Computed values

Sr2NiNbO6 (#87); HSE06; theoretical minimum direct band gap 1.10 eV
NiCu3Ag2 (#164); PET-OMat-S (machine-learned potential); wavenumber of the lowest-lying optical phonon at the Brillouin zone centre (negative if imaginary) 45.23 1/cm
CoRu4Ir4 (#139); r2SCAN; enthalpy of formation 0.03 eV/atom
Ti5Si3(10-10) [P63/mcm]/BN(110) [F-43m]; r2SCAN+rVV10 with HSE06 band edges (remark: this method failed a lab check: a barrier's change between two metals on one substrate); ΦBn 2.73 eV; ΦBp 3.07 eV